## tetragonal Au4Ge3Sr2Zn in P-4m2
DFT-r2SCAN results
L* value: 81
a* coordinate in CIELAB color space: -6
b*: 3
C*: 7

## CaTaVIr2 in I-4m2
DFT-r2SCAN results
L* value: 73
a* coordinate in CIELAB color space: -1
b*: 3
C*: 3